{"compound": "MnNi₂S₄", "space_group": "Imma, No. 74", "method": "r2SCAN meta-GGA", "Mn magnetic moment [Bohr magnetons]": 3.27}
{"compound": "MgAs₂Se₄", "space_group": "R3̄m, No. 166", "method": "r2SCAN+rVV10", "energy separation between the two highest valence bands [eV]": 0.16}
{"compound": "Sn₃Mn₂O₈", "space_group": "C2/m, No. 12", "method": "r2SCAN+U", "spin-spiral energy gain over the lowest collinear state [meV per magnetic atom]": 0.0, "angular deviation δθ from collinearity for the nearest twisted spin pair in the magnetic spiral [°]": 0.00, "twist rate of the spin spiral [° per nm]": 0}
{"compound": "SnZn₂La₈", "space_group": "C2/m, No. 12", "method": "r2SCAN meta-GGA", "DOS at E_F with SOC [per eV per atom]": 0.94}
{"compound": "SnZrSe₄", "space_group": "Imm2, No. 44", "system": "2D form, 1 layer", "method": "DFT-LDA", "energy of cleavage [J/m2]": 0.2}
{"compound": "Al₈Zn₃Y₃", "space_group": "Immm, No. 71", "method": "r2SCAN meta-GGA", "volume-normalized absorption cross section of a small nanosphere in water (400–700 nm) [μm²/μm³]": 9.8, "volume-normalized absorption cross section of a small nanosphere in water (700–1350 nm) [μm²/μm³]": 3.9}
{"compound": "Cd₀.₈₇₅Zn₀.₁₂₅GeAs₂", "space_group": "I4̄2d, No. 122", "system": "disordered solid solution", "method": "r2SCAN+rVV10", "average Cd–As nearest-neighbor distance [angstrom]": 2.63, "average Zn–As nearest-neighbor distance [angstrom]": 2.49}
{"compound": "Ba2ScPd3As4", "space_group": "P-4m2", "method": "r2SCAN meta-GGA", "magnitude of e²qQ/h at the Sc site [MHz]": 11.2, "highest nuclear quadrupole resonance frequency of scandium [MHz]": 2.40}
{"compound": "SrFrSb", "space_group": "P4/nmm, No. 129", "method": "r2SCAN+rVV10", "Sb 5s PDOS per atom integrated over occupied states": 1.8, "centre of gravity of the occupied Sb 5s states with respect to the top of the valence band [eV]": -7.32, "Sb 5p PDOS per atom integrated over occupied states": 4.9, "centre of gravity of the occupied Sb 5p states with respect to the top of the valence band [eV]": -0.49}
{"compound": "Pd₂LaLi₆", "space_group": "P4/mmm, No. 123", "method": "r2SCAN meta-GGA", "mean atoms-in-molecules (AIM) basin volume for Li [Å³]": 4.4, "mean atoms-in-molecules (AIM) basin volume for La [Å³]": 23.4, "mean atoms-in-molecules (AIM) basin volume for Pd [Å³]": 41.9}
{"compound": "Fr3IO5", "space_group": "Cmcm", "method": "r2SCAN meta-GGA", "ΔE_hull [meV atom⁻¹]": 0.0, "ρ_calc [g/cm^3]": 6.89, "ΔH_f (incl. SOC) [eV/atom]": -1.176}
{"compound": "Bi2Sb2Se3Te3", "space_group": "C2/m", "system": "neutral Sb vacancy, 30-atom cell", "method": "r2SCAN+D3(BJ)-ATM", "remark": "doubtful: the moment doesn't fit the electron count, so bands are partly filled on this k-mesh", "net spin magnetic moment per cell [Bohr magnetons]": 0.775, "largest local magnetic moment (spin contribution) [Bohr magnetons]": 0.099}